Computed values

formula	symmetry	theory	remark	magnetic moment per formula unit [μB]
CuDyAs2	P4/nmm	r²SCAN	4f moments left out	0.00
AgPd3Ge	P-1	r²SCAN	-	0.00
ReCr3O8	P-3m1	r²SCAN	the magnetic order is undecided	0.00
Co7Ti	Fm-3m	r²SCAN	-	10.54
Mn2CoK2S4	C222	r²SCAN+rVV10	-	0.00
Y2Te	I4/mmm	PBEsol	-	0.00
RhSc6O12	R-3	r²SCAN	-	0.00
Sr2Mn2AgAs3	P3m1	r²SCAN	-	0.00
Heusler InAu2Gd	-	PBEsol+SOC	other calculations of this phase find no net moment	7.03
Ti3Co3Si2Ge	P-6	PBEsol	-	0.00
Y2PbO2	I4/mmm	r²SCAN	-	0.00
MoAu4Te4	P-1	r²SCAN+rVV10	-	0.00